Simulation summary

crystal  symmetry  functional  result
ScPdSn  P-62c  the Boltzmann equation for a metal (on r2SCAN's electron-phonon coupling, with PBEsol's spin-orbit correction)  electron λ_mfp (300 K, r2SCAN, any SOC correction applied) 3.5 nm; phonon-limited electrical resistivity at 300 K 124.79 μΩ cm; line resistivity at 8 nm linewidth and 300 K (square cross-section, r2SCAN with any spin-orbit coupling correction) 71.0 μΩ cm; Drude momentum relaxation time of electrons at 300 K in r2SCAN, with any spin-orbit coupling correction included 11.0 fs; ρ_max/ρ_min over directions (r2SCAN, SOC-corrected where applicable) 4.20; electrical resistivity due to phonon scattering at 300 K in the direction of highest conductivity (r²SCAN plus any spin-orbit coupling correction) 61.40 μΩ cm
hexagonal Zr₄TlC₃  P6₃/mmc, #194  the Boltzmann equation for a metal (on r2SCAN's electron-phonon coupling, with PBEsol's spin-orbit correction)  electron λ_mfp (300 K, r2SCAN, any SOC correction applied) 9.8 nm; phonon-limited electrical resistivity at 300 K 27.91 μΩ cm; line resistivity at 8 nm linewidth and 300 K (square cross-section, r2SCAN with any spin-orbit coupling correction) 35.6 μΩ cm; Drude momentum relaxation time of electrons at 300 K in r2SCAN, with any spin-orbit coupling correction included 18.2 fs; ρ_max/ρ_min over directions (r2SCAN, SOC-corrected where applicable) 5.64; electrical resistivity due to phonon scattering at 300 K in the direction of highest conductivity (r²SCAN plus any spin-orbit coupling correction) 20.25 μΩ cm
tetragonal La₂ThH₆  I4/mmm, #139  the Boltzmann equation for a metal (on r2SCAN's electron-phonon coupling, with PBEsol's spin-orbit correction)  electron λ_mfp (300 K, r2SCAN, any SOC correction applied) 13.6 nm; phonon-limited electrical resistivity at 300 K 15.84 μΩ cm; line resistivity at 8 nm linewidth and 300 K (square cross-section, r2SCAN with any spin-orbit coupling correction) 31.0 μΩ cm; Drude momentum relaxation time of electrons at 300 K in r2SCAN, with any spin-orbit coupling correction included 23.7 fs; ρ_max/ρ_min over directions (r2SCAN, SOC-corrected where applicable) 1.22; electrical resistivity due to phonon scattering at 300 K in the direction of highest conductivity (r²SCAN plus any spin-orbit coupling correction) 14.88 μΩ cm
tetragonal Pd₆ZnBi  P4/mmm, #123  the Boltzmann equation for a metal (on r2SCAN's electron-phonon coupling, with PBEsol's spin-orbit correction)  electron λ_mfp (300 K, r2SCAN, any SOC correction applied) 6.4 nm; ρph(300 K) from r2SCAN with any SOC correction 35.01 μΩ cm; line resistivity at 8 nm linewidth and 300 K (square cross-section, r2SCAN with any spin-orbit coupling correction) 45.3 μΩ cm; Drude relaxation time at 300 K 11.5 fs; ρ_max/ρ_min over directions (r2SCAN, SOC-corrected where applicable) 1.10; electrical resistivity due to phonon scattering at 300 K in the direction of highest conductivity (r²SCAN plus any spin-orbit coupling correction) 32.81 μΩ cm